DFT results

Within DFT-r2SCAN, SrPd2Ga3 (Cmcm, no. 63) is found to have a mean Bader charge on strontium atoms of 1.37 e, a mean Bader charge on palladium atoms of -0.78 e and a mean Bader charge on gallium atoms of 0.06 e.
Within r²SCAN+U, KV(SO4)2 (C2/m, no. 12) is found to have a potassium phonon band centre of 106 1/cm, a vanadium phonon band centre of 297 1/cm, a sulfur phonon band centre of 684 1/cm and an oxygen phonon band centre of 512 1/cm.
Within DFT-HSE06, N substituting for O (next to 2 Ir) in Ca2Ir2O7 (I41/amd) (1 in 28) is found to have a N(E) within ~0.4 eV of E_F of 0.269 states/eV per atom.
amorphous Ge29Si13Te42Se16 was studied in r²SCAN+rVV10 (remark: a learned potential made the glass; its conductivities tend to be high), where its Cahill-Watson-Pohl minimum thermal conductivity at T = 300 K equals 0.28 W/m-K, its κ_min (Cahill-Pohl, high-T limit) equals 0.29 W/m-K, its longitudinal speed of sound equals 2.44 km/s and its transverse speed of sound equals 1.36 km/s.
Within DFT-r2SCAN, Ca3Pt2Zn9 (Immm) is found to have a formation energy of -0.46 eV per atom.
Within DFT-HSE06, the Ti–Sr complex (TiHf–SrHf) in HfZrO4 (Pc, no. 7) (alloy in an ordered configuration) is found to have a metastable (−/2−) CTL above the VBM of 1.05 eV and a metastable (−/2−) CTL below the CBM of 4.53 eV.
Within DFT-PBEsol, Hf4AlC2As (P-6m2, no. 187) (at the lattice parameters of Hf4SnC2As) is found to have a 589 nm reflectivity of 44.98 %, a refractive index at 589 nm of 2.970, an Im(ñ) at 589 nm of 2.414, a refractive index at 193 nm of 2.000 and an Im(ñ) at 193 nm of 2.124.
CsNa2VO4 (I-42m, no. 121) was studied in PET-MAD-S 1.6 (machine-learned potential), where its modulus of rigidity (Hill average) equals 18.48 GPa, its Young's modulus E in the Hill approximation equals 48.90 GPa, its elastic stiffness c11 equals 86.50 GPa, its elastic stiffness c12 equals 36.38 GPa, its elastic stiffness c13 equals 27.39 GPa and its elastic stiffness c33 equals 65.10 GPa.